Simulation summary

H₉Si₃N (space group P1̄, triclinic)
functional: r2SCAN+rVV10
E_hull: 28 meV atom⁻¹
cohesive energy (E_coh): 3.25 eV/atom
ρ: 1.20 g cm⁻³

BaBiZnF₇ (space group P2₁/c, monoclinic)
functional: DFT (r2SCAN)
E_hull: 31 meV atom⁻¹
cohesive energy (E_coh): 4.27 eV/atom
ρ: 6.12 g cm⁻³
ΔE_f with SOC: -3.016 eV/atom

LiCe₃S₆ (space group Cmc2₁, orthorhombic)
functional: DFT (r2SCAN)
E_hull: 26 meV atom⁻¹
cohesive energy (E_coh): 5.18 eV/atom
ρ: 4.32 g cm⁻³

Cs₂AuH₅ (space group I4mm, tetragonal)
functional: DFT (r2SCAN)
E_hull: 8 meV atom⁻¹
cohesive energy (E_coh): 2.28 eV/atom
ρ: 4.18 g cm⁻³
ΔE_f with SOC: -0.236 eV/atom

CoHfCl₆ (space group C2/c, monoclinic)
functional: r2SCAN+U+rVV10
E_hull: 0.0 meV atom⁻¹
ρ: 3.83 g cm⁻³
ΔE_f with SOC: -1.701 eV/atom

Ca₅GeBi₂ (space group Pnma, orthorhombic)
functional: r2SCAN+rVV10
E_hull: 0.0 meV atom⁻¹
cohesive energy (E_coh): 3.50 eV/atom
ρ: 4.64 g cm⁻³
ΔE_f with SOC: -0.954 eV/atom

MnGeOS (space group Pbca, orthorhombic)
functional: DFT (r2SCAN)
E_hull: 246 meV atom⁻¹
cohesive energy (E_coh): 4.22 eV/atom
ρ: 4.29 g cm⁻³

Ba₃O₂S (space group P3̄m1, trigonal)
functional: DFT (r2SCAN)
E_hull: 76 meV atom⁻¹
cohesive energy (E_coh): 5.03 eV/atom
ρ: 5.33 g cm⁻³

KAuSe₃ (space group C2/c, monoclinic)
functional: r2SCAN+rVV10
E_hull: 47 meV atom⁻¹
cohesive energy (E_coh): 3.07 eV/atom
ρ: 5.56 g cm⁻³
ΔE_f with SOC: -0.492 eV/atom

Na₂MgPo₂ (space group Ibam, orthorhombic)
functional: r2SCAN+rVV10
E_hull: 0.0 meV atom⁻¹
cohesive energy (E_coh): 2.66 eV/atom
ρ: 4.97 g cm⁻³
ΔE_f with SOC: -0.786 eV/atom

Li₅CrBr₈ (space group Cmmm, orthorhombic)
functional: r2SCAN+U
E_hull: 4 meV atom⁻¹
ρ: 3.73 g cm⁻³

KMnFe2Br8 (space group P1)
functional: r2SCAN+U+rVV10
E_hull: 69 meV atom⁻¹
ρ: 3.76 g cm⁻³

wolframite-type scandium orthotantalate (space group P2/c, monoclinic)
functional: DFT (r2SCAN)
E_hull: 0.0 meV atom⁻¹
cohesive energy (E_coh): 7.37 eV/atom
ρ: 6.89 g cm⁻³
ΔE_f with SOC: -3.479 eV/atom

ZrTaVO₆ (space group P4₂nm, tetragonal)
functional: r2SCAN+U
E_hull: 35 meV atom⁻¹
ρ: 6.61 g cm⁻³
ΔE_f with SOC: -3.217 eV/atom

Ba5AgP (space group P21/m)
functional: DFT (r2SCAN)
E_hull: 43 meV atom⁻¹
cohesive energy (E_coh): 2.83 eV/atom
ρ: 4.20 g cm⁻³

Cs₂PtC₂ (space group P3̄m1, trigonal)
functional: DFT (r2SCAN)
E_hull: 0.0 meV atom⁻¹
cohesive energy (E_coh): 4.63 eV/atom
ρ: 5.51 g cm⁻³
ΔE_f with SOC: -0.156 eV/atom

LaYBr₆ (space group C2/m, monoclinic)
functional: r2SCAN+rVV10
E_hull: 81 meV atom⁻¹
cohesive energy (E_coh): 4.32 eV/atom
ρ: 4.16 g cm⁻³

YMn2S4 (space group P-1)
functional: DFT (r2SCAN)
E_hull: 76 meV atom⁻¹
cohesive energy (E_coh): 4.63 eV/atom
ρ: 3.57 g cm⁻³

LiAgIn₂I₄ (space group P2/m, monoclinic)
functional: r2SCAN+rVV10
E_hull: 79 meV atom⁻¹
cohesive energy (E_coh): 2.60 eV/atom
ρ: 5.28 g cm⁻³
ΔE_f with SOC: -0.601 eV/atom

K2Se5 (space group C2/m)
functional: r2SCAN+rVV10
E_hull: 0.0 meV atom⁻¹
cohesive energy (E_coh): 2.89 eV/atom
ρ: 3.99 g cm⁻³

CuAlGeS₄ (space group I4̄, tetragonal)
functional: DFT (r2SCAN)
E_hull: 0.0 meV atom⁻¹
cohesive energy (E_coh): 4.04 eV/atom
ρ: 3.39 g cm⁻³
observed: CuAlGeS4 (tetragonal): density = 3.4 g/cm³ (calculated from lattice parameters, X-ray)

RbBiSe₂ (space group R3̄m, rhombohedral)
functional: r2SCAN+rVV10
E_hull: 0.0 meV atom⁻¹
cohesive energy (E_coh): 3.11 eV/atom
ρ: 5.94 g cm⁻³
ΔE_f with SOC: -0.840 eV/atom

lanthanum(III) selenite (space group P1̄, triclinic)
functional: DFT (r2SCAN)
E_hull: 8 meV atom⁻¹
cohesive energy (E_coh): 4.96 eV/atom
ρ: 4.75 g cm⁻³

TlFe(PO₄)₂ (space group C2/m, monoclinic)
functional: r2SCAN+U
E_hull: 0.0 meV atom⁻¹
ρ: 5.19 g cm⁻³
ΔE_f with SOC: -2.029 eV/atom